GGA-PBE run on Au₂ClBr (Amm2) (remark: doubtful: it relaxed to a cell whose proportions differ from the given one's by over 8%) finished: cell volume V = 186.0 Å³, number of formula units Z = 2, volume per atom = 23.26 Å³